monoclinic barium palladium copper silicide (Ba₂Pd₆CuSi) [C2/m]; r²SCAN; quadrupole coupling size (Cu): 27.2 MHz; highest NQR line (Cu): 13.7 MHz; field gradient Vzz (Si): -4.90 ×10²¹ V/m²; field gradient's asymmetry (Si): 0.15
tetragonal intermetallic ScGa₂Sn [P4/mmm]; r²SCAN; quadrupole coupling size (Ga): 25.2 MHz; highest NQR line (Ga): 12.7 MHz; field gradient Vzz (Sn): 14.5 ×10²¹ V/m²; field gradient's asymmetry (Sn): 0.00
BiScO3 [C2/m]; r²SCAN; quadrupole coupling size (Sc): 12.7 MHz; highest NQR line (Sc): 2.61 MHz
rhombohedral intermetallic MgIr₂Zn₆ [R3̄m]; r²SCAN; quadrupole coupling size (Zn): 16.3 MHz; highest NQR line (Zn): 4.87 MHz
orthorhombic rubidium potassium fluoride (RbKF₃) [Imma]; r²SCAN; quadrupole coupling size (K): 1.58 MHz; highest NQR line (K): 0.864 MHz
tetragonal barium palladium bismuth arsenide (Ba₂Pd₄Bi₃As) [P4̄m2]; r²SCAN+rVV10; quadrupole coupling size (As): 82.0 MHz; highest NQR line (As): 41.0 MHz
hexagonal intermetallic CaNi₂Rh₃ [P6/mmm]; r²SCAN; quadrupole coupling size (Ni): 5.11 MHz; highest NQR line (Ni): 2.55 MHz; field gradient Vzz (Rh): 3.03 ×10²¹ V/m²; field gradient's asymmetry (Rh): 0.44
rhombohedral copper cobalt oxide (CuCoO₃) [R3̄]; r²SCAN+U; quadrupole coupling size (Co): 15.2 MHz; highest NQR line (Co): 3.27 MHz; field gradient Vzz (O): -5.85 ×10²¹ V/m²; field gradient's asymmetry (O): 0.40; quadrupole coupling size (O): 3.62 MHz; highest NQR line (O): 1.06 MHz
tetragonal rubidium lanthanum titanium oxide (RbLaTiO₄) [P4/nmm]; r²SCAN; quadrupole coupling size (La): 77.9 MHz; highest NQR line (La): 16.7 MHz; field gradient Vzz (Ti): 0.193 ×10²¹ V/m²; field gradient's asymmetry (Ti): 0.00; quadrupole coupling size (Ti): 1.15 MHz; highest NQR line (Ti): 0.247 MHz
KNaTl2O2 [Cm]; r²SCAN; quadrupole coupling size (Na): 3.40 MHz; highest NQR line (Na): 1.70 MHz
tetragonal indium gallium selenide (InGa₂Se₄) [P4̄2m]; r²SCAN+rVV10; quadrupole coupling size (Ga): 3.77 MHz; highest NQR line (Ga): 2.00 MHz; field gradient Vzz (Se): -21.9 ×10²¹ V/m²; field gradient's asymmetry (Se): 0.19
ilmenite-type ZnGeO₃; r²SCAN; quadrupole coupling size (Ge): 8.63 MHz; highest NQR line (Ge): 1.44 MHz; field gradient Vzz (O): -7.36 ×10²¹ V/m²; field gradient's asymmetry (O): 0.42; quadrupole coupling size (O): 4.55 MHz; highest NQR line (O): 1.32 MHz
orthorhombic potassium sodium chromium oxide (KNa₂CrO₄) [I222]; r²SCAN+U; quadrupole coupling size (Na): 5.01 MHz; highest NQR line (Na): 2.51 MHz; field gradient Vzz (Cr): 9.94 ×10²¹ V/m²; field gradient's asymmetry (Cr): 0.17; quadrupole coupling size (Cr): 36.0 MHz; highest NQR line (Cr): 18.1 MHz
tetragonal nickel palladium arsenide (NiPdAs) [P4/nmm]; r²SCAN; quadrupole coupling size (As): 36.3 MHz; highest NQR line (As): 18.2 MHz
orthorhombic strontium lanthanum gold oxide (SrLaAuO₃) [Cmcm]; r²SCAN; quadrupole coupling size (La): 113 MHz; highest NQR line (La): 23.0 MHz
rhombohedral sodium scandium aluminum sulfide (Na₄Sc₃AlS₈) [R3̄m]; r²SCAN; quadrupole coupling size (Al): 0.598 MHz; highest NQR line (Al): 0.179 MHz